Simulation summary

r2SCAN+DMFT on the frontier bands at 600 K, paramagnetic run on VO2(M1), bands: r2scan, kelvin: 600 finished: PM-phase bandgap Eg with the frontier bands treated in DMFT = 0.0 eV; vs experiment: VO2 (monoclinic, P21/c): band gap 0.7 eV (low-temperature semiconducting phase)